At the DFT (r2SCAN) level, the (10-10) surface plane of Fe5Co2 (#166) shows a surface energy per unit area of 2.86 J/m^2.

According to DFT (r2SCAN), TiNiZnIn (F-43m) has a number of electrons in occupied 5s states per In atom of 1.3, an occupied In 5s band center relative to the Fermi level of -7.36 eV, a number of electrons in occupied 5p states per In atom of 3.1 and an occupied In 5p band center relative to the Fermi level of -3.88 eV.

According to r2SCAN+rVV10, amorphous Si82N18 at 2.577 g/cm³ (remark: a learned potential made the glass) has an elastic modulus of 144.115 GPa, a mean coordination number of 3.823, a mean bond length ⟨d⟩ of 2.178 Å, a formation energy of -0.088 eV per atom and a pressure (p) of 2.053 GPa.

According to DFT (r2SCAN), ScMnSi (P-62m) has a number of electrons in occupied 3d states per Sc atom of 1.9, an occupied Sc 3d band center relative to the Fermi level of -2.12 eV, a number of electrons in occupied 3d states per Mn atom of 5.7, an occupied Mn 3d band center relative to the Fermi level of -2.94 eV, a number of electrons in occupied 3p states per Si atom of 3.5 and an occupied Si 3p band center relative to the Fermi level of -3.03 eV.